Simulation summary

Crystal & Symmetry & Method & Stiffness matrix element C44 [GPa] & Isotropic Poisson ratio (VRH) & Isotropic aggregate V_P [km s⁻¹] & Transverse acoustic velocity v_T in polycrystalline form [km s⁻¹] & Θ_D (elastic) [K] \\
\hline
MgHg3O4 & I4/mmm & MACE-MPA-0 (machine-learned potential) & 36.39 & 0.393 & 3.653 & 1.536 & 213.2 \\
Zn₃Ca₂O₅ & No. 166 & PET-MAD-S 1.6 (machine-learned potential) & 58.10 & 0.339 & 6.316 & 3.116 & 466.2 \\